{"formula": "Nb2Cu", "sg": "Fmmm", "xc": "r2SCAN meta-GGA", "E_above_hull [meV/atom]": 42, "crystal binding energy relative to isolated atoms [eV/atom]": 5.55, "total density of states (TDOS) at EF [per eV per atom]": 0.78, "bare Sommerfeld coefficient [mJ/(mol K²)]": 5.52, "D_calc [g/cm3]": 8.67}